Calculated properties

| compound | symmetry | system | theory | remark | result |
|---|---|---|---|---|---|
| NbVPd4 | Pmmm | - | r²SCAN | - | d<sub>NN</sub>(Pd–Pd) 2.70 Å; minimum V–Pd interatomic distance 2.74 Å; minimum Nb–Pd interatomic distance 2.78 Å |
| alpha-Mg2P2O7 | P21/c | - | r²SCAN | - | incompressibility 119 GPa |
| trigonal B2 N1 P1 | P3m1 | - | MACE-MPA-0 (machine-learned potential) | - | atomic volume 9.1 Å³ per atom |
| tetragonal La2 O7 Sc2 Sr1 | I4/mmm | - | HSE06 | - | atomic volume 14.2 Å³ per atom |
| β-silicon tetrabromide | - | - | HSE06 | - | calculated band gap 5.35 eV |
| LiCdMnCl6 | P42nm | - | r²SCAN+U | - | electric field gradient (EFG) V<sub>zz</sub> at manganese nuclei -2.74 ×10²¹ V/m²; quadrupole asymmetry parameter for manganese 0.21; modulus of the manganese nuclear quadrupole coupling e²Qq/h 21.9 MHz; Mn NQR frequency ν<sub>NQR</sub> (highest line) 6.50 MHz |
| rhombohedral Li8 Pb3 | R-3m | hole-type charge carriers | r²SCAN+SOC | The undoped crystal's own electrons and holes change the coefficient by 10 μV/K or more up to 10²⁰ per cm³ at 300 K, up to 10²¹ at 600 K and up to 10²¹ at 900 K, and the second set's often at heavier doping and lower temperature too. Those values hang on the overlap, and on giving electrons and holes the same relaxation time. r2SCAN can close a real gap. HSE06 gives these bands no gap | maximum PF/τ at 300 K 0.088 ×10¹⁰ W/(m K² s); maximum PF/τ at 600 K 0.42 ×10¹⁰ W/(m K² s); maximum PF/τ at 900 K 1.0 ×10¹⁰ W/(m K² s) |
| tetragonal As4 Cd1 Ga2 Si1 | I-42m | - | MACE-MPA-0 (machine-learned potential) | - | lowest Γ-point phonon frequency excluding acoustic modes (imaginary reported as negative) 54.75 cm-1 |
| orthorhombic Mn1 Si2 Ti1 | Pbam | double counting: fixed, bands: r2scan, kelvin: 600 | r²SCAN+DMFT at 600 K with a fixed double counting | - | magnetic-ion character at the poorer band edge in DMFT, set to 0 if gapless or if a wide band determines the gap 0.00 % |
| CaNi2SiP | P4/nmm | - | r²SCAN | - | ρλ figure of merit along the worst transport axis 11.6 ×10⁻¹⁶ Ω m² |
| trigonal Hg4 S7 Se1 Zn4 | P3m1 | - | PBEsol | - | incompressibility 65 GPa |
| orthorhombic Fe5 Si1 | Cmmm | - | r²SCAN | - | intensity reflection coefficient at 450 nm 49 %; intensity reflection coefficient at 550 nm 56 %; intensity reflection coefficient at 633 nm 59 %; intensity reflection coefficient at 650 nm 60 % |